{"compound": "CaRhAs2", "space_group": "P4/nmm", "method": "DFT-r2SCAN", "λ_dip (reflectance) [nm]": 400, "reflectivity at the dip wavelength [%]": 39}